Calculated properties

| compound | space group | case | method | remark | surface energy [J/m2] |
|---|---|---|---|---|---|
| rhombohedral Sb₃Te₄ | R3̄m | (0001) surface | r2SCAN+rVV10 | - | 0.19 |
| monoclinic Ti₈C₂N₃ | C2/m | (001) surface, terminated by a half-occupied layer of N, with 4 Ti beneath | r2SCAN meta-GGA | - | 2.52 |
| monoclinic Sc₂CoSiGe | C2/m | (010) surface, slab thickness = 5.9 Å | PET-OMat-S (machine-learned potential) | - | 1.76 |
| lambda-LaBO₃ | - | (210) surface | r2SCAN meta-GGA | - | 0.84 |
| orthorhombic Ni₃Cu₅ | Cmmm | (100) surface | r2SCAN meta-GGA | - | 2.07 |
| tetragonal Sr₂Ca₂P₂O | I4/mmm | (110) surface | r2SCAN+rVV10 | - | 0.91 |
| tetragonal LaSc₂Al₃ | P4/mmm | (110) surface, slab thickness = 12.2 Å | r2SCAN+SOC | - | 1.16 |
| tetragonal Ti₂TaSn | P4/mmm | (110) surface, slab thickness = 4.8 Å | mBEEF | doubtful: it includes the strain energy of another functional's geometry | 1.71 |
| orthorhombic Ta₅GaSi₃ | Pnma | (021) surface | r2SCAN meta-GGA | perhaps lowered by a distortion | 2.11 |
| Ba4SrBi3O12 | Im-3m | (411) surface | r2SCAN meta-GGA | - | 0.78 |
| trigonal ZnGeTeO₆ | P312 | (0001) surface | r2SCAN meta-GGA | may be polar | 1.84 |
| orthorhombic MnAlGe | Fdd2 | (110) surface | r2SCAN meta-GGA | - | 1.11 |
| hexagonal Cr₂N | - | (101̄0) surface, slab thickness = 8.2 Å | HSE06 hybrid DFT | doubtful: it includes the strain energy of another functional's geometry | 2.35 |
| NaVO3 | R3c | (10-14) surface | r2SCAN meta-GGA | - | 0.47 |
| rhombohedral Mn₃Co₄Ge | R3̄m | (101̄7) surface | r2SCAN meta-GGA | - | 2.26 |
| orthorhombic In₃Te | Pnma | (001) surface, slab thickness = 16.1 Å | HSE06 hybrid DFT | doubtful: it includes the strain energy of another functional's geometry | 0.22 |